## Ca₃Sn (space group P6₃/m, No. 176)
r2SCAN results
electrons outside the atoms per formula unit: 0.71

## Zr5Fe3 (space group P4/mmm)
r2SCAN results
electrons outside the atoms per formula unit: 0.02